First-principles data

PdBaSb [#109] by r2SCAN+rVV10 → states at Fermi level with spin-orbit coupling 0.53 per eV per atom
Zr5HfN6 [#12] by DFT (r2SCAN) → states at Fermi level with spin-orbit coupling 0.31 per eV per atom, cohesive energy with spin-orbit coupling 7.15 eV/atom
Al4Ir3Rh [#139] by DFT (r2SCAN) → states at Fermi level with spin-orbit coupling 0.27 per eV per atom, cohesive energy with spin-orbit coupling 5.90 eV/atom
YIrB4 [Cmmm] by DFT (r2SCAN) → states at Fermi level with spin-orbit coupling 0.17 per eV per atom, cohesive energy with spin-orbit coupling 6.52 eV/atom
Ta2ZrTe6 [#12] by r2SCAN+rVV10 → states at Fermi level with spin-orbit coupling 0.62 per eV per atom
Cu3Pd4Sb [#51] by DFT (r2SCAN) → states at Fermi level with spin-orbit coupling 0.33 per eV per atom
Zn4Au2La3 [#12] by DFT (r2SCAN) → states at Fermi level with spin-orbit coupling 0.71 per eV per atom
Co8HfSc3 [#160] by DFT (r2SCAN) → states at Fermi level with spin-orbit coupling 0.96 per eV per atom, cohesive energy with spin-orbit coupling 4.86 eV/atom
Sn3Ag4Sr2Ge [#115] by DFT (r2SCAN) → states at Fermi level with spin-orbit coupling 0.40 per eV per atom
CuPt5Mn2 [#139] by DFT (r2SCAN) → states at Fermi level with spin-orbit coupling 0.48 per eV per atom, cohesive energy with spin-orbit coupling 4.99 eV/atom
Pd2Hf2Mg [#127] by DFT (r2SCAN) → states at Fermi level with spin-orbit coupling 0.61 per eV per atom
AcCe3La2N6 [#12] by DFT (r2SCAN) → states at Fermi level with spin-orbit coupling 0.59 per eV per atom
GaAu3Zr2 [#69] by DFT (r2SCAN) → states at Fermi level with spin-orbit coupling 0.47 per eV per atom
Bi3InPd12 [#123] by DFT (r2SCAN) → states at Fermi level with spin-orbit coupling 0.45 per eV per atom
Ir2Ni3Co [#70] by DFT (r2SCAN) → states at Fermi level with spin-orbit coupling 0.95 per eV per atom, cohesive energy with spin-orbit coupling 5.17 eV/atom
Ti4Ta2Al3C3 [C2/c] by DFT (r2SCAN) → states at Fermi level with spin-orbit coupling 0.35 per eV per atom, cohesive energy with spin-orbit coupling 6.36 eV/atom
RhCu6Au [P4/mmm] by DFT (r2SCAN) → states at Fermi level with spin-orbit coupling 0.44 per eV per atom
TaV2Rh [P42/mmc] by DFT (r2SCAN) → states at Fermi level with spin-orbit coupling 0.58 per eV per atom, cohesive energy with spin-orbit coupling 5.80 eV/atom
6H-perovskite Ir2LaBa3O9 by DFT (r2SCAN) → states at Fermi level with spin-orbit coupling 0.33 per eV per atom
GaZn2Ir2NiZr3 [#38] by DFT (r2SCAN) → states at Fermi level with spin-orbit coupling 0.62 per eV per atom
Ag4SbSe5 [I4/m] by DFT (r2SCAN) → states at Fermi level with spin-orbit coupling 0.49 per eV per atom
AuSc4PSe2 [#10] by DFT (r2SCAN) → states at Fermi level with spin-orbit coupling 0.54 per eV per atom
VCu2Te3 [#12] by DFT (r2SCAN) → states at Fermi level with spin-orbit coupling 0.29 per eV per atom
Mo4W3Nb [#47] by DFT (r2SCAN) → states at Fermi level with spin-orbit coupling 0.44 per eV per atom
SnAl4Ga3Sr2 [#115] by DFT (r2SCAN) → states at Fermi level with spin-orbit coupling 0.22 per eV per atom
UPdSn [P63/mmc] by DFT (r2SCAN) → states at Fermi level with spin-orbit coupling 0.51 per eV per atom
Os3PaTl2O12 [#166] by DFT (r2SCAN) → states at Fermi level with spin-orbit coupling 0.41 per eV per atom
Sn5Mg4Ca [#123] by DFT (r2SCAN) → states at Fermi level with spin-orbit coupling 0.45 per eV per atom